Simulation summary

compound; symmetry; functional; mean Bader charge (Ru) [e]; mean Bader charge (Ga) [e]; mean Bader charge (Sn) [e]
GaRu2Sn; Fm-3m; r2SCAN meta-GGA; -0.64; 0.55; 0.73